Calculated properties

ScRhPtSn (I-4m2); r²SCAN; lattice constant a 4.222 Å; lattice constant c 7.597 Å; density 11.32 g/cm³; mean distance to the nearest neighbour 2.840 Å
CoGeLa₂O₆ (P2₁/c, No. 14); HSE; sizes of the largest moments within atomic spheres (Co) 2.62 μB
CrGdS₂₄Sc₂₂Te₁₂ (Pmm2, No. 25); r2SCAN+rVV10 (remark: the magnetic order is undecided); largest atomic moment 6.96 μB; magnetisation 0.03 T; lead of parallel spins over the best other order -4 meV per magnetic atom
In₄N₂PSb (Pm, No. 6); mBEEF (remark: doubtful: it includes the strain energy of another functional's geometry); energy of mixing from In4N3Sb and In4P3Sb in the Pmm2 structure 37.10 meV/atom
GaGe₃Li (Pmc2₁, No. 26); r²SCAN; density 5.00 g/cm³; cohesive energy 3.35 eV/atom; states at Fermi level 0.037 per eV per atom
PtRh₅Ti₆ (Immm, No. 71); r²SCAN; log moment slope with log volume 1.62; hydrostatic bulk modulus 205 GPa
KNiPaTe₃ (P2₁/m, No. 11); r2SCAN+rVV10; plasma frequency 0.81 eV; rms Fermi velocity 1.60 ×10⁵ m/s; resistivity times mean free path 165 ×10⁻¹⁶ Ω m²; lowest plasma frequency 0.31 eV; highest plasma frequency 1.29 eV; resistivity times mean free path along best axis 80.9 ×10⁻¹⁶ Ω m²
WC-type HfS; r²SCAN; shear modulus 101 GPa; Young's modulus 251 GPa